First-principles data

## Co (Fm3̄m)
LDA results
conventional cell volume (4 atoms): 40.24 Å³
volume per atom: 10.06 Å³

## SrMgScPt2 (I-4m2)
PET-OMat-S (machine-learned potential) results
conventional cell volume (10 atoms): 228.1 Å³

## Ca4Sb2S (I4/mmm)
GGA-PBEsol results
conventional cell volume: 420.8 Å³
number of formula units Z: 2

## Mg₂Ge₃ZnS₆ (P2/m)
GGA-PBEsol results
conventional cell volume: 215.2 Å³
number of atoms in the cell: 12

## MnK₂F₅ (P4/mmm)
r2SCAN+U results
conventional cell volume (Z = 1): 137.0 Å³

## LiInO (P4/mmm)
WC results
conventional cell volume: 40.46 Å³
number of atoms in the cell: 3

## Ti₂HfC₂ (Immm)
GGA-PBEsol results
conventional cell volume (Z = 2): 128.7 Å³

## NbTaTi (I4mm)
r²SCAN results
conventional cell volume (Z = 2): 106.2 Å³
volume per atom: 17.70 Å³

## SiS₂ (Fdd2)
r²SCAN results
conventional cell volume: 1847 Å³
number of atoms in the cell: 72

## antiperovskite AlLa₃N
r²SCAN results
conventional cell volume (Z = 1): 132.8 Å³

## CuAgCoTi (P4mm)
PET-OMat-S (machine-learned potential) results
conventional cell volume: 56.72 Å³
number of formula units Z: 1

## SnSiO4 (Imm2)
GGA-PBEsol results
conventional cell volume: 504.4 Å³
number of formula units Z: 4